Simulation summary

crystal  symmetry  functional  result
9R Li  R-3m  r2SCAN  average DOS within approximately ±0.4 eV of the Fermi level 0.442 states/eV per atom; energy relative to the body-centred cubic (bcc) structure 2.20 meV/atom
rhombohedral strontium orthovanadate (Sr3V2O8)  R-3m, #166  r2SCAN+rVV10  theoretical density 4.54 g cm⁻³; decomposition energy (negative if stable) -109 meV/atom; cohesion energy 6.14 eV atom⁻¹